First-principles data

r2SCAN+rVV10 predicts that Ca2In5Bi5 (C2/m, No. 12) has a unit cell volume (24 atoms) of 724.1 Å³. DFT-PBE predicts that ScInO3 (I4/mcm, No. 140) has a cell volume (Z = 4) of 261.7 Å³. r2SCAN+rVV10 predicts that ordered BeSn0.5Si0.5As2 (Pc, No. 7) has a cell volume of 326.4 Å³ and a number of atoms in the cell of 16. DFT-r2SCAN gives Ti4Mn (I4/m, No. 87) a cell volume V of 155.9 Å³ and a number of formula units Z of 2. DFT-PBEsol predicts that ZrCoNiGa (Imm2, No. 44) has a cell volume (Z = 2) of 108.3 Å³. DFT-r2SCAN predicts that TiNbGe (P-62m) has a volume of the conventional unit cell (9 atoms) of 148.0 Å³ and a volume per atom of 16.45 Å³. DFT-r2SCAN gives LaY2Pd (Pnma) a cell volume V (16 atoms) of 478.7 Å³. DFT-PBEsol predicts that rutile ZnF2 (P42/mnm) has a volume of the unit cell (6 atoms) of 69.95 Å³ and a volume per atom of 11.66 Å³. DFT-PBEsol predicts that ordered Mo0.5W0.5N2 (P-6m2, No. 187) has a unit cell volume of 112.7 Å³ and a number of atoms in the cell of 12. DFT (LDA) predicts that NbO2 (Fddd, No. 70) has a volume of the unit cell of 273.9 Å³, a number of formula units Z of 8 and a volume per atom of 11.41 Å³. DFT-r2SCAN predicts that Mg2Au3TaO6 (C2/m, No. 12) has a unit cell volume (Z = 2) of 309.1 Å³. DFT (LDA) gives Sc5O2 (C2/c, No. 15) a unit cell volume of 435.7 Å³ and a number of formula units Z of 4. r2SCAN+rVV10 gives CuHg2GaTe4 (I-42m) a unit cell volume (Z = 2) of 490.6 Å³. r2SCAN+U predicts that CuFeIn2O5 (P-6m2) has a conventional cell volume (9 atoms) of 114.2 Å³. DFT-r2SCAN predicts that Zr6Sn3C4 (P63/mmc, No. 194) has a cell volume V (Z = 2) of 445.1 Å³. rVV10 predicts that Bi3S4 (R-3m) has a conventional cell volume (hexagonal axes) of 569.7 Å³ and a number of atoms in the cell of 21. PET-OMat-S (machine-learned potential) predicts that RhIn3 (P42/mnm, No. 136) has a volume of the conventional unit cell (Z = 4) of 367.7 Å³. DFT (LDA) gives ordered Sn1.5Si0.5Pb (P3m1, No. 156) a unit-cell volume of 191.3 Å³ and a number of atoms in the cell of 6. DFT-r2SCAN gives Na3NbSbO2(PO4)3 (Cc, No. 9) a unit-cell volume of 1106 Å³, a number of atoms in the cell of 88 and a volume per atom of 12.57 Å³. BEEF-vdW gives BaAgSn (C2, No. 5) a cell volume V (12 atoms) of 377.4 Å³ and a volume per atom of 31.45 Å³. PET-OMat-S (machine-learned potential) predicts that CdZnGe2P4 (I-4, No. 82) has a cell volume of 348.4 Å³ and a number of formula units Z of 2. TM predicts that Y4BiAsO4 (Cmmm, No. 65) has a unit cell volume (Z = 2) of 378.1 Å³. DFT-r2SCAN gives Sc2FeAl4Si2 (I4/mmm) a volume of the conventional unit cell of 298.8 Å³ and a number of atoms in the cell of 18. r2SCAN+rVV10 predicts that Mg5N2TeF2 (I4/mmm, No. 139) has a conventional cell volume (Z = 2) of 305.8 Å³ and a volume per atom of 15.29 Å³. r2SCAN+U gives Al2CrI2Cl8 (C2/m, No. 12) a volume of the conventional unit cell of 886.3 Å³, a number of atoms in the cell of 26 and a volume per atom of 34.09 Å³. DFT-r2SCAN gives RuNiGe2Si2 (R-3m, No. 166) a unit cell volume (hexagonal axes) of 269.0 Å³ and a number of formula units Z of 3. SevenNet-0 (machine-learned potential) gives La2Si2O7 (P21, No. 4) a unit cell volume of 516.9 Å³ and a number of formula units Z of 4. PBEsol+D3(BJ) predicts that BeCd2O3 (Imm2, No. 44) has a unit-cell volume of 144.9 Å³ and a number of formula units Z of 2. LAK predicts that alpha-Pt2Si has a unit cell volume (Z = 2) of 95.13 Å³. DFT-PBE gives LuAlTa2Se8 (Cm) a unit cell volume of 643.4 Å³, a number of atoms in the cell of 24 and a volume per atom of 26.81 Å³. DFT (LDA) gives ordered BaZr0.5Ti0.5O3 (Amm2, No. 38) a volume of the unit cell (20 atoms) of 270.2 Å³. SevenNet-l3i5 (machine-learned potential) predicts that CrCoBr4 (Cmmm) has a volume of the conventional unit cell of 300.7 Å³ and a number of formula units Z of 2.